First-principles data

According to r²SCAN, the (010) surface of ScNiGa2 [Cmcm, no. 63] (terminated by Sc over 2 Ga) has a surface energy of 1.46 J/m².
At the r²SCAN level, the (01-11) surface of Sc2O [P-3m1, no. 164] shows a surface energy of 1.05 J/m².
At the r2SCAN+U level, the (101) surface of BaYCuFeO5 [P4mm, no. 99] (remark: may be polar) shows a surface energy of 1.43 J/m².
According to PBEsol, the (100) surface of TaCo2Al5 [I4/mmm, no. 139] (9.7-Å-thick slab) has a surface energy of 2.31 J/m².
According to r²SCAN, the (110) surface of Rh4Al [I4/m, no. 87] (12.6-Å-thick slab) has a surface energy of 2.64 J/m².
At the BEEF-vdW level, the (100) surface of USi2 [I41/amd, no. 141] (5.8-Å-thick slab) shows a surface energy of 1.85 J/m².
At the r2SCAN+rVV10 level, the (110) surface of Sr6Sn2NF [Fm-3m] shows a surface energy of 0.87 J/m².
According to r2SCAN+U, the (110) surface of Lu7BiMo4O24 [C2, no. 5] has a surface energy of 1.07 J/m².